Computed values

L12 Pd3Sn [Pm-3m] by GGA-PBE => volume of the conventional unit cell (Z = 1) 66.30 Å³